DFT results

compound  symmetry  functional  result
rhombohedral strontium manganese palladium oxide Sr2MnPdO6  R-3m  r2SCAN+U  in-plane (ab) hole effective mass 8.0 m_e; hole effective mass along [001] 24 m_e
Ag3Sc3ZrS8  R-3m  r2SCAN  in-plane (ab) hole effective mass 0.80 m_e; hole effective mass along [001] 0.64 m_e
triclinic MnV(PO4)2(OH)2  P-1  r2SCAN+U  hole band mass in a direction inclined at 11° to [001] 1.8 m_e; hole eff. mass (27° from bc-plane normal) 5.1 m_e; hole effective mass at 9° from the normal to the ac plane 24 m_e
monoclinic C4H5N3S  P21/c  r2SCAN+rVV10  hole band mass in a direction inclined at 2° to [001] 3.6 m_e; effective hole mass parallel to b 7.3 m_e; hole eff. mass (2° from bc-plane normal) 18 m_e
triclinic DyPSeS3  P-1  r2SCAN+rVV10  effective mass of holes at an angle of 16° to [1−1−1] 0.75 m_e; effective mass of holes at an angle of 18° to [110] 2.0 m_e; effective mass of holes at an angle of 19° to [101] 3.5 m_e
orthorhombic FeBrCl  Cmc21  r2SCAN+U+rVV10  effective hole mass parallel to b 2.3 m_e; hole eff. mass (a direction) 6.8 m_e
trigonal rubidium thallium magnesium bromide RbTlMgBr6  P312  r2SCAN+rVV10  in-plane (ab) hole effective mass 2.9 m_e; hole effective mass along [001] 46 m_e
orthorhombic rubidium gadolinium silver sulfide RbGd2AgS4  Cmcm  r2SCAN+rVV10  hole eff. mass (a direction) 0.42 m_e; hole effective mass along [001] 1.5 m_e; effective hole mass parallel to b 6.2 m_e
C8H14CuN4O8  P21/c  r2SCAN+rVV10  hole band mass in a direction inclined at 7° to [001] 17 m_e
monoclinic yttrium iridium oxide YIrO4  P21/c  r2SCAN  hole band mass in a direction inclined at 2° to [001] 1.2 m_e; effective hole mass parallel to b 5.0 m_e; hole eff. mass (2° from bc-plane normal) 5.5 m_e
triclinic C22H18CuN10O14S4  P-1  r2SCAN+rVV10  effective mass of holes at an angle of 15° to [11−1] 14 m_e; effective mass of holes at an angle of 17° to [111] 26 m_e; effective mass of holes at an angle of 12° to [1−10] 45 m_e
triclinic CoV3Sb2(PO4)6  P1  r2SCAN+U  effective mass of holes at an angle of 7° to [1−11] 5.1 m_e; effective mass of holes at an angle of 5° to [11−1] 7.0 m_e; effective mass of holes at an angle of 5° to [1−1−1] 14 m_e
K2HgTiO4  C2  r2SCAN  hole effective mass mh* at 11° from [100] 1.0 m_e; effective hole mass parallel to b 2.5 m_e; hole effective mass at 11 degrees from the direction perpendicular to the ab plane 7.7 m_e
monoclinic francium zinc selenide Fr2Zn2Se3  C2/m  r2SCAN+rVV10  effective hole mass parallel to b 0.50 m_e; hole effective mass at 15 degrees from the direction perpendicular to the ab plane 5.1 m_e; hole effective mass mh* at 15° from [100] 36 m_e
monoclinic Rb2LiBS3  C2  r2SCAN+rVV10  hole band mass in a direction inclined at 7° to [001] 2.6 m_e; effective hole mass parallel to b 5.5 m_e; hole eff. mass (7° from bc-plane normal) 32 m_e
tetragonal cesium actinium tantalum oxide CsAcTa2O7  P4/mmm  r2SCAN  in-plane (ab) hole effective mass 1.8 m_e